Calculated properties

1. rhombohedral Ag₄GeSb₃Te₈ (#166): r²SCAN+rVV10 Te 5p PDOS at E_F (states/eV/Te atom) 0.32
2. monoclinic CoPdAs₄ (#10): DFT-r2SCAN Co 3d PDOS at E_F (states/eV/Co atom) 0.27, Pd 4d PDOS at E_F (states/eV/Pd atom) 0.080, As 4s PDOS at E_F (states/eV/As atom) 0.014, As 4p PDOS at E_F (states/eV/As atom) 0.20
3. tetragonal Pu₅Si₃ (#140): DFT-r2SCAN Pu 6d PDOS at E_F (states/eV/Pu atom) 0.19, Pu 5f PDOS at E_F (states/eV/Pu atom) 1.42, Si 3p PDOS at E_F (states/eV/Si atom) 0.10
4. tetragonal HfMoN (#129): DFT-r2SCAN Hf 5d PDOS at E_F (states/eV/Hf atom) 0.34, Mo 4d PDOS at E_F (states/eV/Mo atom) 0.54, N 2p PDOS at E_F (states/eV/N atom) 0.089
5. hexagonal YMg₂Al₆ (#191): DFT-r2SCAN Y 4d PDOS at E_F (states/eV/Y atom) 0.73, Al 3p PDOS at E_F (states/eV/Al atom) 0.31
6. hexagonal Ti₄Ga₃ (#191): DFT-r2SCAN Ti 3d PDOS at E_F (states/eV/Ti atom) 0.56, Ga 4s PDOS at E_F (states/eV/Ga atom) 0.010, Ga 4p PDOS at E_F (states/eV/Ga atom) 0.070
7. ScZr2Ga6 (P6/mmm): DFT-r2SCAN Sc 3d PDOS at E_F (states/eV/Sc atom) 0.71, Zr 4d PDOS at E_F (states/eV/Zr atom) 0.69, Ga 4s PDOS at E_F (states/eV/Ga atom) 0.013, Ga 4p PDOS at E_F (states/eV/Ga atom) 0.14
8. SrAlF6 (Fm-3m): DFT-r2SCAN Sr 4d PDOS at E_F (states/eV/Sr atom) 0.031, Al 3p PDOS at E_F (states/eV/Al atom) 0.004, F 2p PDOS at E_F (states/eV/F atom) 1.79
9. tetragonal Mg₇Ag (#139): DFT-r2SCAN Ag 4d PDOS at E_F (states/eV/Ag atom) 0.037
10. tetragonal Ba₂MnPd₃Sb₄ (#115): r²SCAN+rVV10 Ba 5d PDOS at E_F (states/eV/Ba atom) 0.26, Mn 3d PDOS at E_F (states/eV/Mn atom) 0.30, Pd 4d PDOS at E_F (states/eV/Pd atom) 0.30, Sb 5s PDOS at E_F (states/eV/Sb atom) 0.034, Sb 5p PDOS at E_F (states/eV/Sb atom) 0.43
11. hexagonal CaNi₄Ga₆ (#187): DFT-r2SCAN Ca 3d PDOS at E_F (states/eV/Ca atom) 0.22, Ni 3d PDOS at E_F (states/eV/Ni atom) 0.42, Ga 4s PDOS at E_F (states/eV/Ga atom) 0.051, Ga 4p PDOS at E_F (states/eV/Ga atom) 0.21
12. monoclinic Mg₈NiCu₂ (#12): DFT-r2SCAN Ni 3d PDOS at E_F (states/eV/Ni atom) 0.50, Cu 3d PDOS at E_F (states/eV/Cu atom) 0.040
13. rhombohedral La₂ScNi₉ (#166): DFT-r2SCAN La 5d PDOS at E_F (states/eV/La atom) 0.32, La 4f PDOS at E_F (states/eV/La atom) 0.052, Sc 3d PDOS at E_F (states/eV/Sc atom) 0.44, Ni 3d PDOS at E_F (states/eV/Ni atom) 0.61
14. monoclinic La₄AsTe₂S (#10): r²SCAN+rVV10 S 3p PDOS at E_F (states/eV/S atom) 0.035
15. monoclinic ScZr₃P₄ (#13): DFT-r2SCAN Sc 3d PDOS at E_F (states/eV/Sc atom) 0.39, Zr 4d PDOS at E_F (states/eV/Zr atom) 0.69, P 3p PDOS at E_F (states/eV/P atom) 0.12
16. orthorhombic Ni₆Rh₅Cu (#65): DFT-r2SCAN Ni 3d PDOS at E_F (states/eV/Ni atom) 0.70, Rh 4d PDOS at E_F (states/eV/Rh atom) 0.82, Cu 3d PDOS at E_F (states/eV/Cu atom) 0.21